Computed values

G0W0@r²SCAN predicts that YMgTe2 (space group P-3m1, trigonal) (start: r²SCAN) has a lifetime of electrons at 2 eV by G0W0 of 3.3 fs, an inelastic mean free path of electrons at 2 eV by G0W0 of 1.0 nm and an inelastic mean free path of electrons at 5 eV by G0W0 of 0.7 nm.

MACE-MPA-0 (machine-learned potential) predicts that CoNiV4Se8 (space group P-1, triclinic) has a shear modulus (Hill average) of 42.06 GPa, a Young's modulus (Hill average) of 104.2 GPa, a highest zone-centre vibration of the computed cell of 277.6 cm⁻¹, an energy of mixing from NiV2Se4 and CoV2Se4 in the C2/m structure of 0.386 meV/atom, a Poisson's ratio (Hill average) of 0.239 and a longitudinal speed of sound in a polycrystal of 4.357 km/s.

r²SCAN+U predicts that CoSn(SO4)2 (space group P-1) has an elastic constant (C45) of -7.9 GPa, an elastic constant (C46) of 4.0 GPa and an elastic constant (C56) of 0.6 GPa.

r²SCAN+rVV10 predicts that Fddd TiGe2(111) on P63/mmc Cr2AlC(0001) has a work of separation of 3.80 J/m², a shortest distance across of 2.31 Å and a contact potential of -0.26 eV.

r²SCAN+rVV10 predicts that Ge2Se5 (space group C2, monoclinic) has a formation energy of -0.24 eV/atom.

r²SCAN gives HfCr2CP (space group Cmcm) a states at the Fermi level per eV per atom of its element (Hf 5d) of 0.41, a states at the Fermi level per eV per atom of its element (Cr 3d) of 0.73, a states at the Fermi level per eV per atom of its element (C 2p) of 0.063 and a states at the Fermi level per eV per atom of its element (P 3p) of 0.075.

r²SCAN gives La3Ni4In7 (space group C2/m, monoclinic) an interband ε2 (0.5 eV) of 76, an interband ε2 (0.75 eV) of 59, an interband ε2 (1 eV) of 48, an interband ε2 (1.25 eV) of 35, an interband ε2 (1.5 eV) of 29 and an interband ε2 (2 eV) of 17.

r²SCAN predicts that La2PtGa8 (space group P4/mmm, tetragonal) has an interband ε2 (0.5 eV) of 85, an interband ε2 (0.75 eV) of 49, an interband ε2 (1 eV) of 41, an interband ε2 (1.25 eV) of 36, an interband ε2 (1.5 eV) of 32 and an interband ε2 (2 eV) of 28.